Calculated properties

With r2SCAN+rVV10, we obtain for Cs2TbYS4 [P-3m1] (remark: 4f levels left out) a distance to the convex hull of 0.0 meV atom⁻¹ and a density of 4.65 g/cc.
With r2SCAN+rVV10, we obtain for Br6InPbTl2 [R3, No. 146] a distance to the convex hull of 100 meV atom⁻¹, a cohesive energy of 2.83 eV/atom and a density of 5.61 g/cc.
When Br8N4P4 (P42/n) is measured, the density is 3.439 g/cm³ (single crystal, X-ray). Calculations on Br8N4P4 [P42/n, No. 86] with r2SCAN+rVV10 yield a distance to the convex hull of 0.0 meV atom⁻¹, a cohesive energy of 3.24 eV/atom and a density of 3.53 g/cc.
Calculations on LaSe4TbTl2 [P2/m, No. 10] with r2SCAN+rVV10 (remark: 4f levels left out) yield a distance to the convex hull of 8 meV atom⁻¹, a density of 7.04 g/cc and a DFT+SOC formation energy of -1.586 eV/atom.
With r2SCAN+rVV10, we obtain for Se12Te17 [P1, No. 1] a distance to the convex hull of 124 meV atom⁻¹, a cohesive energy of 2.48 eV/atom, a density of 5.14 g/cc and a DFT+SOC formation energy of 0.105 eV/atom.
Calculations on K5PaS5 [C2/m, No. 12] with r2SCAN+rVV10 yield a distance to the convex hull of 40 meV atom⁻¹, a cohesive energy of 4.02 eV/atom, a density of 2.87 g/cc and a DFT+SOC formation energy of -1.585 eV/atom.
Calculations on potassium dithiomolybdate [C2/c, No. 15] with r2SCAN+rVV10 yield a distance to the convex hull of 0.0 meV atom⁻¹, a cohesive energy of 4.53 eV/atom and a density of 2.86 g/cc.
With r2SCAN+rVV10, we obtain for C8H5F2N3S [P21/c, No. 14] a distance to the convex hull of 323 meV atom⁻¹, a cohesive energy of 5.05 eV/atom and a density of 1.78 g/cc.
Calculations on CdIn2I2Cl2 [C2/m] with r2SCAN+rVV10 yield a distance to the convex hull of 38 meV atom⁻¹, a cohesive energy of 2.61 eV/atom, a density of 4.83 g/cc and a DFT+SOC formation energy of -0.861 eV/atom.
Calculations on AgK5O2Te [P4/mmm, No. 123] with r2SCAN+rVV10 yield a distance to the convex hull of 3 meV atom⁻¹, a cohesive energy of 2.93 eV/atom, a density of 2.92 g/cc and a DFT+SOC formation energy of -1.154 eV/atom.
Calculations on ZnTaO3 [P-1] with r²SCAN yield a distance to the convex hull of 122 meV atom⁻¹, a cohesive energy of 5.98 eV/atom, a density of 7.14 g/cc and a DFT+SOC formation energy of -2.389 eV/atom.
Calculations on Ca2FeN2 [C2/m, No. 12] with r²SCAN yield a distance to the convex hull of 0.0 meV atom⁻¹, a cohesive energy of 4.58 eV/atom and a density of 3.49 g/cc.
Calculations on ClScSe [P42/mmc, No. 131] with r2SCAN+rVV10 yield a distance to the convex hull of 19 meV atom⁻¹, a cohesive energy of 4.94 eV/atom and a density of 3.49 g/cc.
With r²SCAN, we obtain for Ag2F4Pb [I41/amd, No. 141] a distance to the convex hull of 32 meV atom⁻¹, a cohesive energy of 3.45 eV/atom, a density of 7.43 g/cc and a DFT+SOC formation energy of -1.669 eV/atom.
Calculations on KCd2AlF8 [P2/m] with r²SCAN yield a distance to the convex hull of 84 meV atom⁻¹, a cohesive energy of 4.12 eV/atom and a density of 4.34 g/cc.
With r²SCAN, we obtain for Sb2O(SO4)2 [P41212] a distance to the convex hull of 0.0 meV atom⁻¹, a cohesive energy of 4.22 eV/atom, a density of 3.90 g/cc and a DFT+SOC formation energy of -1.402 eV/atom.
With r²SCAN, we obtain for MoSBr [F-43m] a distance to the convex hull of 0.0 meV atom⁻¹, a cohesive energy of 4.23 eV/atom and a density of 5.48 g/cc.
Calculations on HfLa3Rb3Te8 [R-3m, No. 166] with r2SCAN+rVV10 yield a distance to the convex hull of 45 meV atom⁻¹, a cohesive energy of 4.34 eV/atom, a density of 5.01 g/cc and a DFT+SOC formation energy of -1.541 eV/atom.
With r²SCAN, we obtain for F2La2O7Ta2 [C2/m, No. 12] a distance to the convex hull of 0.0 meV atom⁻¹, a cohesive energy of 7.15 eV/atom, a density of 7.06 g/cc and a DFT+SOC formation energy of -3.656 eV/atom.
Calculations on O5ReSm2 [P4/n, No. 85] with r²SCAN (remark: 4f levels left out) yield a distance to the convex hull of 0.0 meV atom⁻¹, a density of 8.77 g/cc and a DFT+SOC formation energy of -3.034 eV/atom.
Calculations on CrLu2MgO6 [P-1, No. 2] with r2SCAN+U yield a distance to the convex hull of 89 meV atom⁻¹ and a density of 8.02 g/cc.
In experiments on Be4O7Te (F-43m), the density is 4.2 g/cm³ (cubic, powder, measured density). With r²SCAN, we obtain for Be4O7Te [F-43m, No. 216] a distance to the convex hull of 0.0 meV atom⁻¹, a cohesive energy of 5.47 eV/atom, a density of 4.20 g/cc and a DFT+SOC formation energy of -2.352 eV/atom.
With r2SCAN+rVV10, we obtain for C17H15ClO5 [P-1] a distance to the convex hull of 249 meV atom⁻¹, a cohesive energy of 5.03 eV/atom and a density of 1.54 g/cc.
With r2SCAN+rVV10, we obtain for Au2F12Mg [P-4m2, No. 115] a distance to the convex hull of 141 meV atom⁻¹, a cohesive energy of 2.81 eV/atom, a density of 4.76 g/cc and a DFT+SOC formation energy of -1.506 eV/atom.
With r2SCAN+rVV10, we obtain for CsKPbBr4 [I4mm] a distance to the convex hull of 86 meV atom⁻¹, a cohesive energy of 3.08 eV/atom, a density of 3.95 g/cc and a DFT+SOC formation energy of -1.506 eV/atom.
Calculations on I2S2Sn3 [C2/m, No. 12] with r2SCAN+rVV10 yield a distance to the convex hull of 62 meV atom⁻¹, a cohesive energy of 3.25 eV/atom, a density of 5.07 g/cc and a DFT+SOC formation energy of -0.455 eV/atom.
Calculations on Li4O6TiZr [C2, No. 5] with r²SCAN yield a distance to the convex hull of 22 meV atom⁻¹, a cohesive energy of 5.70 eV/atom and a density of 3.80 g/cc.
Calculations on AgK2TaTe4 [Fddd, No. 70] with r2SCAN+rVV10 yield a distance to the convex hull of 0.0 meV atom⁻¹, a cohesive energy of 3.63 eV/atom, a density of 5.09 g/cc and a DFT+SOC formation energy of -0.710 eV/atom.
With r²SCAN, we obtain for Hf2N2O [P1, No. 1] a distance to the convex hull of 2 meV atom⁻¹, a cohesive energy of 7.49 eV/atom, a density of 10.49 g/cc and a DFT+SOC formation energy of -2.461 eV/atom.
Calculations on Br3CaClCs2 [Immm, No. 71] with r2SCAN+rVV10 yield a distance to the convex hull of 6 meV atom⁻¹, a cohesive energy of 3.66 eV/atom and a density of 3.58 g/cc.
Calculations on C17H17N3Zn [C2/c, No. 15] with r2SCAN+rVV10 yield a distance to the convex hull of 199 meV atom⁻¹, a cohesive energy of 4.91 eV/atom and a density of 1.55 g/cc.
Calculations on Cl5Cs3Cu [I422, No. 97] with r2SCAN+U+rVV10 yield a distance to the convex hull of 22 meV atom⁻¹ and a density of 3.54 g/cc.